First-principles data

* Bi5 S5 Si1 (C2/m): LDA cell volume (22 atoms) 562.4 Å³
* VSiC2 (P63mc): MACE-MPA-0 (machine-learned potential) volume of the unit cell (8 atoms) 88.76 Å³, volume per atom 11.09 Å³
* iron trigallide (P4_2/mnm): HSE cell volume V 247.5 Å³, number of formula units Z 4, volume per atom 15.47 Å³
* tantalum lead selenide (TaPbSe2) (P-6m2): HSE conventional cell volume (4 atoms) 97.59 Å³, volume per atom 24.40 Å³
* lithium selenogallate (Ama2): GGA-PBE unit cell volume 772.1 Å³, number of atoms in the cell 32
* scandium tin sulfide (Sc2SnS4) (Fd-3m): HSE cell volume V 1356 Å³, number of formula units Z 8
* strontium cadmium silicide (SrCd2Si2) (I4/mmm): r²SCAN unit-cell volume (10 atoms) 225.5 Å³
* hafnium tin sulfide (HfSn3S8) (C2/m): PBE+D3(BJ) unit cell volume (Z = 2) 537.9 Å³
* diamond-cubic Ge (Fd-3m): GGA-PBEsol unit cell volume (8 atoms) 182.7 Å³, volume per atom 22.84 Å³
* GaI (C2/m): HSE06+D3(BJ) volume of the conventional unit cell (Z = 4) 286.5 Å³
* CoPtNi6 intermetallic (Fm-3m): GGA-PBEsol unit cell volume 355.0 Å³, number of formula units Z 4
* cesium rubidium scandium sulfide (CsRb3Sc4S8) (R3m): GGA-PBEsol volume of the unit cell (hexagonal axes) 1150 Å³, number of formula units Z 3
* thallium zirconium bromide (Tl2ZrBr6) (C2/m): HSE unit-cell volume 639.1 Å³, number of atoms in the cell 18, volume per atom 35.51 Å³
* scandium(III) hydroxide (R-3): r2SCAN+rVV10 cell volume V (hexagonal axes) 719.0 Å³, number of formula units Z 12
* F1 H2 La1 (P6/mmm): GGA-PBEsol volume of the conventional unit cell 68.36 Å³, number of atoms in the cell 4, volume per atom 17.09 Å³
* wurtzite ZnSe (P63mc): PET-OMat-S+D3(BJ) (machine-learned potential) volume of the unit cell (4 atoms) 90.74 Å³, volume per atom 22.68 Å³
* rock-salt potassium chloride (Fm-3m): GGA-PBEsol volume of the conventional unit cell (Z = 4) 243.8 Å³, volume per atom 30.48 Å³
* hafnium niobium aluminum carbide (Hf5NbAl2C4) (P3m1): GGA-PBEsol unit cell volume 175.7 Å³, number of formula units Z 1
* praseodymium hafnium fluoride (PrHfF7) (P2_1): r2SCAN0 conventional cell volume (18 atoms) 300.2 Å³, volume per atom 16.68 Å³
* Cu2 Ge2 Te3 (P2_1): r2SCAN+rVV10 unit-cell volume 723.2 Å³, number of atoms in the cell 28, volume per atom 25.83 Å³
* Lu4 N16 Na1 O1 P1 Si8 (P1): r²SCAN cell volume V 371.1 Å³, number of atoms in the cell 31
* CoFe intermetallic (Amm2): EAM (force field) cell volume V (Z = 6) 136.3 Å³
* europium nickel arsenide (EuNi2As2) (I4/mmm): GGA-PBE cell volume V (10 atoms) 171.2 Å³, volume per atom 17.12 Å³
* B2 Cd1 O6 Zr1 (R-3): GGA-PBEsol unit cell volume (hexagonal axes, Z = 3) 325.9 Å³, volume per atom 10.86 Å³
* titanium niobium nitride (Ti2Nb3N5) (P-6m2): PET-OMat-S (machine-learned potential) conventional cell volume (10 atoms) 106.4 Å³, volume per atom 10.64 Å³
* Al1 S1 Se3 W1 (Amm2): SOGGA cell volume V (12 atoms) 249.7 Å³, volume per atom 20.80 Å³
* scandium niobate (Cmc2_1): HSEsol conventional cell volume (Z = 4) 295.7 Å³
* LiOCN (R3m): r²SCAN unit cell volume (hexagonal axes) 129.1 Å³, number of atoms in the cell 12
* HfSn2GeO8 (Cmmm): MS1 conventional cell volume 278.3 Å³, number of formula units Z 2, volume per atom 11.59 Å³
* Lu2CdTiO6 (Cm): r²SCAN cell volume V (Z = 2) 263.2 Å³
* Ba3Ge2C6H3 (R3m): r²SCAN unit-cell volume (hexagonal axes, Z = 3) 684.6 Å³, volume per atom 16.30 Å³
* hafnium zirconium sulfide (HfZrS4) (P-3m1): LDA cell volume V 125.3 Å³, number of formula units Z 1, volume per atom 20.88 Å³